Simulation summary

| Formula | Symmetry | Method | Result |
|---|---|---|---|
| LiHgZn | Pnma, #62 | r2SCAN meta-GGA | solar-weighted absorptance of a planar surface 24 %; localized surface plasmon resonance quality factor −ε1/ε2 at 250 nm 1.79; spectral reflectance at 250 nm 69 %; daylight transmittance at a film thickness of 10 nm 28 %; 250 nm reflectivity contrast between light polarizations 9 points |
| MgAlSi | Pnma, #62 | r2SCAN meta-GGA | solar-weighted absorptance of a planar surface 33 %; localized surface plasmon resonance quality factor −ε1/ε2 at 300 nm 1.34; spectral reflectance at 300 nm 75 %; daylight transmittance at a film thickness of 10 nm 18 %; 300 nm reflectivity contrast between light polarizations 4 points; ratio of the two largest principal plasma energies (smaller/larger) 0.88 |